DFT results

At the r²SCAN+rVV10 level, the rhombohedral Ge3Te4 (01-15) surface (R-3m) shows a work function of 4.65 eV. At the DFT (PBEsol) level, TiOs3O8 (P2) shows a total magnetic moment per atom of 0.00 μ_B/atom. At the r2SCAN meta-GGA level, Ti8AgZn3 (P4/mmm) shows a DOS at EF of 0.78 per eV per atom. At the r2SCAN meta-GGA level, monoclinic HfZr2NiPd3As4 (Pm) shows a product of resistivity and electron mean free path along the least favourable axis of 237 ×10⁻¹⁶ Ω m². According to r2SCAN meta-GGA, orthorhombic SrZnGe2 (Cmcm) has an enthalpy of formation of -0.46 eV per atom. At the r2SCAN meta-GGA level, triclinic CuTiO3 (P-1) shows a Cu phonon band center of 202 1/cm, a Ti phonon band center of 309 1/cm and an O phonon band center of 440 1/cm. According to DFT (PBEsol), trigonal MnCdZnO3 (P-3m1) (on the lattice of MgCdZnO3) has a lowest ω_opt(Γ) (< 0 if imaginary) of 31.88 1/cm. At the a dielectric-dependent hybrid + SOC level, the junction between PbTiO3 and Sr0.5Pb0.5Hf0.25Ti0.75O3 (substrate: SrTiO3(001)) shows a valence band offset Ev(first layer) − Ev(second layer) of 0.102 eV, a calculated Eg(first layer) of 2.410 eV and a calculated Eg(second layer) of 2.606 eV. According to r²SCAN+U, a chemically disordered alloy of Ti0.25V0.75O2 (Pmma) (remark: The cell didn't keep the structure that is given, since the atoms of one kind of site moved 0.11 Å together, so its values are those of a distorted form) has a mixing enthalpy ΔH_mix of 8.4 meV per atom, an interaction parameter of mixing Ω_mix of 0.134 eV per shared site, a net magnetic spin moment μ_spin of 0.25 μ_B/atom, a density ρ of 4.54 g/cc and an excess volume relative to Vegard's law of 0.0 %. At the HSE06 + SOC level, hole-type charge carriers in triclinic Ag4Hg3Sn2Se9 (P1) shows a S (600 K, doping 1e+18 cm⁻³) of 626 uV/K, a S (600 K, doping 1e+19 cm⁻³) of 430 uV/K, a S (600 K, doping 1e+20 cm⁻³) of 246 uV/K and a S (600 K, doping 1e+21 cm⁻³) of 108 uV/K. According to r²SCAN+rVV10, YCu2Te3 (C2/m) has a V/N of 26.8 Å3/atom. At the r2SCAN meta-GGA level, Sr7La (Fm-3m) shows an imaginary part of the dielectric constant due to interband transitions at 3 eV of 2.2 and an imaginary part of the dielectric constant due to interband transitions at 5 eV of 2.5. According to r2SCAN meta-GGA, tetragonal Sc5Mg4Ag (P4/mmm) has a stiffness matrix element C11 of 81.7 GPa, a stiffness matrix element C12 of 44.7 GPa, a stiffness matrix element C13 of 48.2 GPa, a stiffness matrix element C33 of 65.6 GPa, a stiffness matrix element C44 of 54.6 GPa and a stiffness matrix element C66 of 55.0 GPa. According to r²SCAN with HSE06 band edges, Zr_Y in orthorhombic Y3GaS6 (Cmc21) (site 4a at 0 0.1 0) has a donor level (0/+1) above Ev of 2.44 eV, a donor level (0/+1) below Ec of 0.66 eV, an acceptor level (-1/0) above Ev of 2.63 eV and an acceptor level (-1/0) below Ec of 0.47 eV. At the r2SCAN meta-GGA level, monoclinic ZrMoSb4 (Cm) shows a Zr-4d N(EF) per eV per Zr atom of 0.12, a Mo-4d N(EF) per eV per Mo atom of 0.12, a Sb-5s N(EF) per eV per Sb atom of 0.003 and a Sb-5p N(EF) per eV per Sb atom of 0.037. At the r2SCAN meta-GGA level, trigonal Ba2CoZnO2S2 (P3m1) (+2.4% biaxial strain in the (0001) plane) shows an electron effective mass of 2.55 m₀. At the PET-OMAD-S+D3(BJ) (machine-learned potential) level, rhombohedral TeSe2 (R-3m) (+1.5% uniaxial strain along [1-100]) shows a V/N of 24.8 Å3/atom. At the RPA@r²SCAN level, trigonal Ru3P2 (P-3m1) shows an enthalpy of formation of -0.44 eV per atom. According to r2SCAN meta-GGA, tetragonal La2Sc2O (P4/mmm) has an ε′(633 nm) of -6.1 and an imaginary permittivity ε″ at 633 nm of 16. According to r²SCAN+rVV10, hexagonal GaS(0001) deposited on orthorhombic CaBr2(100) has a work of separation W_sep of 0.110 J/m^2, a smallest cross-interface atomic separation of 3.62 Å and a dipole-induced potential shift at the interface of -0.0946 eV. According to r²SCAN+rVV10, monoclinic CuPdTe4 (P2/m) has a Cu-3d N(EF) per eV per Cu atom of 0.33, a Pd-4d N(EF) per eV per Pd atom of 0.33, a Te-5s N(EF) per eV per Te atom of 0.030 and a Te-5p N(EF) per eV per Te atom of 0.62. According to r2SCAN meta-GGA, triclinic K2Al2O(PO4)2 (P-1) has an electron effective mass at 7° from the b axis of 0.50 m₀ and a me* perpendicular to that axis of 0.53 m₀. According to HSE06 hybrid DFT, L-SbOF (remark: without LO-TO splitting) has a maximum zone-center phonon frequency (no LO-TO splitting) of 619 1/cm. At the DFT (PBEsol) level, orthorhombic Cu3In2Sn (Amm2) shows an enthalpy of formation of 0.12 eV per atom. According to r2SCAN meta-GGA, the Hf–CdTe(001) interface has a γ_int of 0.13 J/m^2. According to r2SCAN meta-GGA, orthorhombic MgCo6As2P2 (Amm2) has a stiffness matrix element C44 of 108 GPa, a stiffness matrix element C55 of 75.9 GPa and a stiffness matrix element C66 of 85.9 GPa. According to r2SCAN meta-GGA, orthorhombic Cr2FeIr (Immm) has a CIELAB lightness of 82, a CIELAB a* of -1, a b* of -1 and a C* value in CIELAB color space of 1. At the HSE06 hybrid DFT level, orthorhombic Cs2MgTe2 (Ibam) shows a calculated energy gap of 3.12 eV. According to HSE06 hybrid DFT, TiAl7 (Fm-3m) has a lowest ω_opt(Γ) (< 0 if imaginary) of 122.7 1/cm. At the r²SCAN+U+rVV10 level, SrAg2NiCl8 (P2/m) shows a spin polarization P at the Fermi energy of 100 %. According to r²SCAN+U, tetragonal YFe(AsO4)2 (I-4m2) has an enthalpy of formation of -2.04 eV per atom. According to r2SCAN meta-GGA, the rhombohedral MgCN2 (11-20) surface (R-3m) (outermost layer MgCN2, subsurface MgCN2) has a surface energy per unit area of 0.80 J/m^2.